Computed values

Compound; Space group; Functional; Remark; Result
Pt1 Te4 Ti1; P2/m, no. 10; rev-vdW-DF2; -; "unit-cell volume 159.8 Å³; number of formula units Z 1"
Fe3 Ga2 Ge3; P-4n2, no. 118; LDA; -; "unit-cell volume (Z = 4) 406.1 Å³; volume per atom 12.69 Å³"
Ge1 O8 Ti2 Zr1; Cm, no. 8; PBEsol; -; "cell volume 285.6 Å³; number of atoms in the cell 24"
GeBr3; R-3; CHGNet 0.3.0+D3(BJ) (machine-learned potential); doubtful: it relaxed to a cell whose proportions differ from the given one's by over 8%; volume of the conventional unit cell (hexagonal axes, 24 atoms) 798.6 Å³
C8 Pb1 Si7; P-4m2, no. 115; r2SCAN; -; "volume of the conventional unit cell 178.5 Å³; number of formula units Z 1; volume per atom 11.15 Å³"
Hg2 Si1 Te4; I-42m, no. 121; SG4; -; "unit cell volume 460.2 Å³; number of formula units Z 2"
Mg1 Te2 Zn1; Fdd2, no. 43; HSE06; -; unit cell volume (32 atoms) 1002 Å³
B2 Ir3 Ta1; P6/mmm, no. 191; PBE; -; cell volume V (6 atoms) 76.56 Å³
Ir6 Ni1 Pt1; P-6m2, no. 187; PBEsol; -; conventional cell volume (Z = 1) 111.1 Å³
Ag2AuIn4; C2/m; PET-OMat-S (machine-learned potential); -; unit-cell volume (14 atoms) 339.1 Å³
Ti13Ga3B20; P-3m1; r2SCAN; -; "unit-cell volume 356.4 Å³; number of atoms in the cell 36"
Al1 Ba1 Cu2; R3m, no. 160; HSE06; -; "conventional cell volume (hexagonal axes, 12 atoms) 288.2 Å³; volume per atom 24.01 Å³"